Computed values

With vdW-DF-cx, we obtain for FeSn2 (iron distannide) (space group Fmmm, #69) a total spin moment of 0.00 μB/formula unit.
Calculations on Co13 Pd2 (space group P-1, #2) with r²SCAN yield a total spin moment of 26.06 μB/formula unit.
With r2SCAN+rVV10, we obtain for Cd1 Cu2 S2 Sn1 Te2 (space group C2, #5) a total spin moment of 0.00 μB/formula unit.
Calculations on thoreaulite (SnTa2O6) with r2SCAN+rVV10 yield a total spin moment of 0.00 μB/formula unit.
With r²SCAN, we obtain for YCo3Ag3 (space group I4/mmm) (remark: the magnetic order is undecided) a total spin moment of 4.67 μB/formula unit.
With SCAN, we obtain for C2 Cr1 Ti1 (space group P4/mmm, #123) (remark: not the ground state) a total spin moment of 1.77 μB/formula unit.
With r2SCAN+U, we obtain for Br9 Cs3 Li2 Pu1 (space group P-3m1, #164) a total spin moment of 0.00 μB/formula unit.
Calculations on Al3 Co2 Nb3 (space group P-62m, #189) with LDA yield a total spin moment of 0.00 μB/formula unit.
With r2SCAN+rVV10, we obtain for RbClO4 (space group P-3m1) a total spin moment of 0.00 μB/formula unit.
Calculations on W3VSe3Te5 (space group P3m1) with r²SCAN (remark: another spin order may be lower) yield a total spin moment of 1.00 μB/formula unit.
With r²SCAN, we obtain for cubic Laves phase ThOs2 a total spin moment of 0.00 μB/formula unit.
With r2SCAN+rVV10, we obtain for In1 Rb1 Se6 Sn2 (space group P1, #1) a total spin moment of 0.00 μB/formula unit.